{"formula": "PdBaF₅", "sg": "P-1, no. 2", "xc": "r2SCAN", "bulk modulus [GPa]": 44}
{"formula": "AlHg₂CuTe₄", "sg": "Pmn2₁, no. 31", "xc": "r²SCAN+rVV10", "bulk modulus [GPa]": 49}